r2SCAN+rVV10 predicts that KCd4Sb3 in R-3m has a volume of the unit cell (hexagonal axes) of 730.6 Å³ and a number of atoms in the cell of 24.